## Nb2TaV3 (R-3m)
HSE06 hybrid DFT results
unit cell volume (hexagonal axes): 284.6 Å³
number of formula units Z: 3

## Ag3 Ga3 O12 Te2 (Ia-3d, No. 230)
r2SCAN meta-GGA results
unit cell volume (160 atoms): 1976 Å³

## iron zirconium oxide (FeZrO$_{3}$) (R-3, No. 148)
r2SCAN+rVV10 results
unit cell volume (hexagonal axes, 30 atoms): 348.3 Å³

## silver magnesium gallium selenide (AgMgGaSe$_{3}$) (C222, No. 21)
r2SCAN+rVV10 results
unit cell volume (Z = 4): 599.8 Å³